Simulation summary

| compound | symmetry | method | result |
|---|---|---|---|
| monoclinic Sn2Au2Ca3 | C2/m | r2SCAN | elastic constant (C11) 85.5 GPa; elastic constant (C12) 35.9 GPa; elastic constant (C13) 35.4 GPa; elastic constant (C22) 79.3 GPa; elastic constant (C23) 35.5 GPa; elastic constant (C33) 79.7 GPa |
| orthorhombic Al4Pd4Sr3 | Immm | r2SCAN | elastic constant (C44) 21.9 GPa; elastic constant (C55) 21.6 GPa; elastic constant (C66) 59.0 GPa |